* orthorhombic gallium ferrite: r2SCAN+U bulk modulus 193 GPa; vs measured: bulk modulus 226 GPa (Pc2_1n)
* LiBa3Nb2O5(BO3)2F [Imm2]: DFT-r2SCAN bulk modulus 98 GPa
* La3AsTe3 [P213]: DFT-PBEsol bulk modulus 62 GPa
* LiCaTiTaO6 [P21]: DFT-r2SCAN bulk modulus 146 GPa
* CeNiC2 [Amm2]: HSEsol bulk modulus 147 GPa
* Ga2AlBi3 [Pmm2]: PET-OMAD-S (machine-learned potential) bulk modulus 40 GPa
* Be2Zn4Se4STe [P1]: DFT-PBEsol bulk modulus 67 GPa
* AlPSSe3 [P1]: DFT-PBEsol bulk modulus 22 GPa
* Mg2Pd3P2 [C2/m]: DFT-r2SCAN bulk modulus 117 GPa
* LaRh2Sn [P63/mmc]: DFT-r2SCAN bulk modulus 91 GPa
* ordered In0.25Al0.75P [Pm]: DFT-PBEsol bulk modulus 81 GPa
* Ti12InGa3 [Pmmm]: DFT-r2SCAN bulk modulus 113 GPa